Calculated properties

compound & space group & functional & C33 [GPa] & C44 [GPa] & Poisson's ratio (Voigt–Reuss–Hill average) & v_L (polycrystal) [km/s] & transverse elastic wave velocity in the polycrystal [km/s] & Debye temperature Θ_D from the average sound velocity [K] \\
\hline
Ba2LiAuAs2 & P-6m2 & HSE06 & 70.74 & 28.81 & 0.222 & 3.733 & 2.232 & 244.3 \\